Computed values

compound & space group & method & result \\
\hline
CsHO & #36 & r²SCAN & highest zone-centre vibration of the computed cell 3625 cm⁻¹ \\
Ag₄F₁₀Zr & #87 & HSE06 & calculated least direct gap 0.51 eV \\